* β-SiC, lanthanum incorporated on the silicon sublattice: hybrid DFT (HSE06) acceptor ionization energy (0/−1) 1.35 eV, trap depth Ec − Et (0/−1) 0.88 eV
* Zr3CuGa3 (C2/m, #12): DFT (r2SCAN) nearest-neighbour Cu–Ga distance 2.37 Å, Ga–Ga nearest-neighbor distance 2.51 Å, nearest-neighbour Zr–Ga distance 2.78 Å
* Ca2MgIrO6 (P21/c, #14): hybrid DFT (HSE06) electronic dielectric constant 5.26, optical refractive index 2.29, n_max − n_min 0.063, sub-gap reflectivity R 0.154, electronic contribution to the polarizability 16.1 Å³ per formula unit
* In2PSb (I-42d): DFT (LDA) atomic volume 28.9 Å^3/atom
* rhombohedral nickel titanate (0001) with a bcc sodium(111) overlayer: r²SCAN+rVV10 shortest distance across the interface 2.22 Å
* MgCu2SiSe4 (Pmn21, #31), sheared by +6.75% between the [010] and [100] axes: B3LYP theoretical min. direct gap 2.397 eV
* Ti3Fe2Rh (P4/mmm, #123): DFT (r2SCAN) real permittivity ε′ at 633 nm 0.41, absorptive part ε2 of the complex permittivity for 633 nm light 23
* ScPd4Sn (C2/m, #12): DFT (r2SCAN) Im ε_inter at ħω = 3 eV 15, Im ε_inter at ħω = 5 eV 7.0
* PbNi7Ge12O32 (Cm, #8): r²SCAN+U (remark: the magnetic order is undecided) maximum on-site magnetic moment 1.70 μB, Js 0.04 T, energy of the lowest non-ferromagnetic order relative to the ferromagnetic state -1 meV per magnetic atom
* RuAgO3 (Pmmm, #47): r²SCAN+rVV10 atomic volume 11.8 Å^3/atom
* YAl3C3 (P63/mmc, #194), lead incorporated on the aluminum sublattice (3-fold site), 1 out of 18: hybrid DFT (HSE06) theoretical largest Eg near the Fermi energy 0.532 eV, theoretical gap between the highest occupied and lowest unoccupied levels 0.000 eV
* MgHfO3 (R-3, #148): TM theoretical band gap 5.04 eV